DFT results

[r2SCAN meta-GGA] SrPd2In [R-3m]: interband ε2 (0.5 eV) = 30, interband ε2 (0.75 eV) = 8.3, interband ε2 (1 eV) = 4.5, interband ε2 (1.25 eV) = 3.4, interband ε2 (1.5 eV) = 2.7, interband ε2 (2 eV) = 6.2
[r2SCAN meta-GGA] Cu5Au2Al2 [C2/m]: interband ε2 (0.5 eV) = 103, interband ε2 (0.75 eV) = 67, interband ε2 (1 eV) = 33, interband ε2 (1.25 eV) = 20, interband ε2 (1.5 eV) = 15, interband ε2 (2 eV) = 13
[r2SCAN meta-GGA] PdCuAu2 [P4/mmm]: interband ε2 (3 eV) = 11, interband ε2 (5 eV) = 4.9
[r2SCAN meta-GGA] ScMgRhIr [F-43m]: interband ε2 (0.5 eV) = 69, interband ε2 (0.75 eV) = 17, interband ε2 (1 eV) = 12, interband ε2 (1.25 eV) = 17, interband ε2 (1.5 eV) = 18, interband ε2 (2 eV) = 14
[r2SCAN meta-GGA] CaBiO3 [R-3]: interband ε2 (0.5 eV) = 11, interband ε2 (0.75 eV) = 1.4, interband ε2 (1 eV) = 0.59, interband ε2 (1.25 eV) = 0.26, interband ε2 (1.5 eV) = 0.10, interband ε2 (2 eV) = 0.02
[r²SCAN+rVV10] Y5HgSe4 [I4/m]: interband ε2 (3 eV) = 5.6, interband ε2 (5 eV) = 5.2
[r2SCAN meta-GGA] Nb4ZnInC2 [P-6m2]: interband ε2 (0.5 eV) = 35, interband ε2 (0.75 eV) = 33, interband ε2 (1 eV) = 37, interband ε2 (1.25 eV) = 33, interband ε2 (1.5 eV) = 29, interband ε2 (2 eV) = 17
[r2SCAN meta-GGA] PtZnSn [F-43m]: interband ε2 (0.5 eV) = 31, interband ε2 (0.75 eV) = 33, interband ε2 (1 eV) = 23, interband ε2 (1.25 eV) = 14, interband ε2 (1.5 eV) = 6.9, interband ε2 (2 eV) = 3.3
[r2SCAN meta-GGA] LaNi2Si3 [I4/mmm]: interband ε2 (0.5 eV) = 68, interband ε2 (0.75 eV) = 40, interband ε2 (1 eV) = 27, interband ε2 (1.25 eV) = 18, interband ε2 (1.5 eV) = 17, interband ε2 (2 eV) = 13
[r2SCAN meta-GGA] Cs3Sr(BO3)2 [P-3m1]: interband ε2 (0.5 eV) = 0.00, interband ε2 (0.75 eV) = 0.23, interband ε2 (1 eV) = 4.1, interband ε2 (1.25 eV) = 1.3, interband ε2 (1.5 eV) = 0.76, interband ε2 (2 eV) = 0.00
[r2SCAN meta-GGA] Sc2Ag [I4/mmm]: interband ε2 (3 eV) = 7.6, interband ε2 (5 eV) = 3.9
[r2SCAN meta-GGA] Mo3Zn2N [P4_132]: interband ε2 (3 eV) = 18, interband ε2 (5 eV) = 9.3